r²SCAN+rVV10 gives Ti0.38Zr0.28Y0.21Lu0.13O1.83 glass (remark: a learned potential made the glass) a phonon entropy at 300 K of 2.29 k_B per atom and a ZPE of 68.5 meV atom⁻¹.
DFT (r2SCAN) gives Cu3La3Sb4 [I-43d, no. 220] a vib. entropy (50 K) of 51 J/(mol K), a vib. entropy (100 K) of 159 J/(mol K), a vib. entropy (200 K) of 311 J/(mol K), a vib. entropy (298 K) of 406 J/(mol K), a vib. entropy (600 K) of 578 J/(mol K) and a vib. entropy (1000 K) of 705 J/(mol K).
DFT (r2SCAN) gives V2Y2Si2C [C2/m, no. 12] a distance to the convex hull of 56 meV atom⁻¹, an atomization energy per atom of 5.64 eV/atom, a density of states at the Fermi level of 0.44 per eV per atom, an unenhanced Sommerfeld coefficient γ of 7.28 mJ/(mol K²) and a ρ_calc of 4.86 g/cc.
DFT (r2SCAN) gives SnScAuS3 [Cmcm, no. 63] a constant-volume heat capacity at 50 K of 49.8 J/(mol K), a constant-volume heat capacity at 100 K of 90.6 J/(mol K), a constant-volume heat capacity at 200 K of 127.2 J/(mol K), a constant-volume heat capacity at 298 K of 138.6 J/(mol K), a constant-volume heat capacity at 600 K of 147.0 J/(mol K) and a constant-volume heat capacity at 1000 K of 148.8 J/(mol K).